Computed values

According to PET-OMat-S (machine-learned potential), orthorhombic VZrSi2 [#47] has a volume of the conventional unit cell (Z = 1) of 62.47 Å³.
At the PBE level, Pt3PdSi4 [Pmc21] shows a unit-cell volume (16 atoms) of 244.7 Å³.
According to LDA, 2H-tungsten diselenide has a unit cell volume of 116.7 Å³ and a number of formula units Z of 2.
According to HSE12s, D019 SnTi3 has a unit cell volume of 140.8 Å³ and a number of formula units Z of 2.
At the MACE-MPA-0 (machine-learned potential) level, W [Im-3m] shows a cell volume of 32.00 Å³ and a number of atoms in the cell of 2.
At the r²SCAN level, tetragonal InZnPt2Ba2 [#115] shows a unit-cell volume of 159.9 Å³ and a number of formula units Z of 1.
According to r²SCAN, orthorhombic Zr4HfSc3 [#31] has a unit cell volume of 378.1 Å³ and a number of formula units Z of 2.
At the MACE-MPA-0 (machine-learned potential) level, orthorhombic Sn2Ir2Mg [#59] shows a conventional cell volume (10 atoms) of 190.7 Å³.